Simulation summary

LaRhNiSnSb [P4/nmm], -3% biaxial strain in the (100) plane, other dimensions held; PBEsol+DMFT; Sommerfeld coefficient 6.445 mJ/(mol K²)
Ti$_2$TaIr [P4$_2$/mmc]; r2SCAN meta-GGA; E$_{hull}$ 0.0 meV/atom; energy of cohesion 6.71 eV/atom; electronic DOS g(E$_F$) 0.68 per eV per atom; band value of the electronic specific heat coefficient 6.44 mJ/(mol K²); mass per unit volume 12.09 g/cm^3; formation energy per atom including spin-orbit coupling -0.614 eV/atom
ZrRhP [Pnma]; r2SCAN meta-GGA; vibrational contribution to the entropy at 50 K 4.5 J/(mol K); vibrational contribution to the entropy at 100 K 21.6 J/(mol K); vibrational contribution to the entropy at 200 K 56.1 J/(mol K); vibrational contribution to the entropy at 298 K 81.6 J/(mol K); vibrational contribution to the entropy at 600 K 131.1 J/(mol K); vibrational contribution to the entropy at 1000 K 168.6 J/(mol K)
YbCo2 [Fd-3m]; r2SCAN meta-GGA; E$_{hull}$ 0.0 meV/atom; energy of cohesion 3.88 eV/atom; electronic DOS g(E$_F$) 1.10 per eV per atom; band value of the electronic specific heat coefficient 7.77 mJ/(mol K²); mass per unit volume 10.77 g/cm^3; formation energy per atom including spin-orbit coupling -0.090 eV/atom
TlBa$_2$(OH)$_7$ [C2/c]; r2SCAN meta-GGA; constant-volume heat capacity (Cv, 50 K) 68 J/(mol K); constant-volume heat capacity (Cv, 100 K) 141 J/(mol K); constant-volume heat capacity (Cv, 200 K) 224 J/(mol K); constant-volume heat capacity (Cv, 298 K) 272 J/(mol K); constant-volume heat capacity (Cv, 600 K) 332 J/(mol K); constant-volume heat capacity (Cv, 1000 K) 360 J/(mol K)
IrCoGa$_2$ [P4/mmm]; PBEsol+DMFT; Sommerfeld coefficient 6.020 mJ/(mol K²)
La2AuGa2 [C2/m]; r2SCAN meta-GGA; E$_{hull}$ 64 meV/atom; energy of cohesion 4.18 eV/atom; electronic DOS g(E$_F$) 0.69 per eV per atom; band value of the electronic specific heat coefficient 8.05 mJ/(mol K²); mass per unit volume 8.01 g/cm^3; formation energy per atom including spin-orbit coupling -0.803 eV/atom
YBiO$_4$ [P2/c]; r2SCAN, harmonic, at constant volume; r²SCAN-calculated harmonic lattice heat capacity C$_v$ at 298 K 118.8 J/(mol K)
Fe8Al3 [R-3m]; r2SCAN meta-GGA; E$_{hull}$ 25 meV/atom; energy of cohesion 4.55 eV/atom; electronic DOS g(E$_F$) 0.73 per eV per atom; band value of the electronic specific heat coefficient 18.9 mJ/(mol K²); mass per unit volume 6.55 g/cm^3
LaBiO$_2$Te [I4mm]; r2SCAN meta-GGA; constant-volume heat capacity (Cv, 50 K) 43.0 J/(mol K); constant-volume heat capacity (Cv, 100 K) 72.5 J/(mol K); constant-volume heat capacity (Cv, 200 K) 101.5 J/(mol K); constant-volume heat capacity (Cv, 298 K) 112.5 J/(mol K); constant-volume heat capacity (Cv, 600 K) 121.5 J/(mol K); constant-volume heat capacity (Cv, 1000 K) 123.5 J/(mol K)
YbPt4Hg [F-43m]; r2SCAN meta-GGA; E$_{hull}$ 0.0 meV/atom; energy of cohesion 4.91 eV/atom; electronic DOS g(E$_F$) 1.10 per eV per atom; band value of the electronic specific heat coefficient 15.54 mJ/(mol K²); mass per unit volume 17.7 g/cm^3; formation energy per atom including spin-orbit coupling -0.709 eV/atom
VMo [Fd-3m]; PET-OMAD-S (machine-learned potential); wavenumber of the lowest-lying optical phonon at the Brillouin zone centre (negative if imaginary) 227.5 1/cm; average linear thermal expansion coefficient at 300 K 6.118 10⁻⁶/K; heat-capacity-weighted average of the mode Grüneisen parameters at 300 K 1.472; C$_P$(T = 300 K) 46.00 J/(mol K); S_298.15 53.48 J/(mol K)